Computed values

With r2SCAN+rVV10 with HSE06 band edges, we obtain for Cl on O's site in C15H15NO8 (P-1) (site 2i at 0.24 0.18 0.46, in equilibrium with the phases into which the crystal would decompose) a formation energy with the Fermi level at midgap of 0.77 eV.
Calculations on AsSb₂Te (R3̄m) with PBEsol + SOC yield a phonon energy at 50% accumulation of the 77 K electrical resistivity of 9.2 meV.
With r2SCAN+rVV10, we obtain for Pt₂S₄Se₂Zr (Cm) an atomic volume of 21.6 A^3/atom.
With r2SCAN with HSE06 band edges, we obtain for the N self-interstitial in strontium niobium nitride (Sr₂NbN₃) (C2/c) (remark: further charges may be stable) a ZPL position for hole capture by a center of charge -1 of 2.25 eV, a reorganization energy for hole capture by the q = -1 defect of 0.64 eV, a mean phonon energy of the q → q + 1 hole-capture transition with q = -1 of 77 meV, a Huang–Rhys factor S (lower bound, hole capture, q = -1) of 8.4, a classical activation energy for non-radiative capture of a hole by the defect with charge -1 of 1.00 eV and an emission peak energy for radiative hole capture in charge state -1 of 1.60 eV.